Simulation summary

[DFT (r2SCAN)] trigonal Ba6AuAs in No. 163: electric field gradient (EFG) Vzz at barium nuclei = -14.2 ×10²¹ V/m², quadrupole asymmetry parameter for barium = 0.19, Ba quadrupolar coupling constant CQ (absolute value) = 81.1 MHz, highest Ba NQR frequency = 40.8 MHz, quadrupole asymmetry parameter for arsenic = 0.00
[DFT (r2SCAN)] Sc4GeC2As in P-6m2: electric field gradient (EFG) Vzz at arsenic nuclei = -22.1 ×10²¹ V/m², quadrupole asymmetry parameter for arsenic = 0.00, As quadrupolar coupling constant CQ (absolute value) = 166 MHz, highest As NQR frequency = 83.2 MHz
[DFT (r2SCAN)] orthorhombic Ba2CuAg in No. 26: electric field gradient (EFG) Vzz at copper nuclei = 3.33 ×10²¹ V/m², quadrupole asymmetry parameter for copper = 0.87, Cu quadrupolar coupling constant CQ (absolute value) = 17.7 MHz, highest Cu NQR frequency = 9.89 MHz, electric field gradient (EFG) Vzz at silver nuclei = 7.28 ×10²¹ V/m², quadrupole asymmetry parameter for silver = 0.90
[DFT (r2SCAN)] Ce3Ni2Sn7 in Cmmm: electric field gradient (EFG) Vzz at nickel nuclei = -1.46 ×10²¹ V/m², quadrupole asymmetry parameter for nickel = 0.23, Ni quadrupolar coupling constant CQ (absolute value) = 5.73 MHz, highest Ni NQR frequency = 2.89 MHz
[DFT (r2SCAN)] LiAc2BiS5 in Cmc21: electric field gradient (EFG) Vzz at lithium nuclei = 0.136 ×10²¹ V/m², quadrupole asymmetry parameter for lithium = 0.32, Li quadrupolar coupling constant CQ (absolute value) = 0.131 MHz, highest Li NQR frequency = 0.067 MHz, electric field gradient (EFG) Vzz at bismuth nuclei = -16.2 ×10²¹ V/m², quadrupole asymmetry parameter for bismuth = 0.25
[r2SCAN+rVV10] orthorhombic SrPdBi in No. 62: electric field gradient (EFG) Vzz at strontium nuclei = 0.87 ×10²¹ V/m², quadrupole asymmetry parameter for strontium = 0.19, Sr quadrupolar coupling constant CQ (absolute value) = 6.38 MHz, highest Sr NQR frequency = 1.06 MHz, electric field gradient (EFG) Vzz at palladium nuclei = 3.39 ×10²¹ V/m², quadrupole asymmetry parameter for palladium = 0.37
[r2SCAN+rVV10] C8H2O4Cl4 in P21/c: electric field gradient (EFG) Vzz at hydrogen nuclei = 2.44 ×10²¹ V/m², quadrupole asymmetry parameter for hydrogen = 0.11, H quadrupolar coupling constant CQ (absolute value) = 0.169 MHz, highest H NQR frequency = 0.131 MHz
[r2SCAN+U] tetragonal Tl4FeF6 in No. 128: electric field gradient (EFG) Vzz at thallium nuclei = 9.49 ×10²¹ V/m², quadrupole asymmetry parameter for thallium = 0.88, electric field gradient (EFG) Vzz at iron nuclei = 16.1 ×10²¹ V/m², quadrupole asymmetry parameter for iron = 0.00
[DFT (r2SCAN)] tetragonal BaMg2NiZn in No. 123: electric field gradient (EFG) Vzz at zinc nuclei = -10.1 ×10²¹ V/m², quadrupole asymmetry parameter for zinc = 0.00, Zn quadrupolar coupling constant CQ (absolute value) = 29.7 MHz, highest Zn NQR frequency = 8.92 MHz
[r2SCAN+rVV10] orthorhombic BaAg2CrSe4 in No. 23: electric field gradient (EFG) Vzz at silver nuclei = -11.4 ×10²¹ V/m², quadrupole asymmetry parameter for silver = 0.36, electric field gradient (EFG) Vzz at barium nuclei = -3.42 ×10²¹ V/m², quadrupole asymmetry parameter for barium = 0.51, Ba quadrupolar coupling constant CQ (absolute value) = 19.5 MHz, highest Ba NQR frequency = 10.2 MHz
[r2SCAN+U] FeHfSbO6 in P42nm: electric field gradient (EFG) Vzz at iron nuclei = 2.52 ×10²¹ V/m², quadrupole asymmetry parameter for iron = 0.14, electric field gradient (EFG) Vzz at hafnium nuclei = 17.2 ×10²¹ V/m², quadrupole asymmetry parameter for hafnium = 0.43, Hf quadrupolar coupling constant CQ (absolute value) = 1405 MHz, highest Hf NQR frequency = 295 MHz
[DFT (r2SCAN)] cubic La6Mg23Bi in No. 225: electric field gradient (EFG) Vzz at lanthanum nuclei = 1.00 ×10²¹ V/m², quadrupole asymmetry parameter for lanthanum = 0.00, La quadrupolar coupling constant CQ (absolute value) = 4.99 MHz, highest La NQR frequency = 1.07 MHz, electric field gradient (EFG) Vzz at bismuth nuclei = 0.00 ×10²¹ V/m²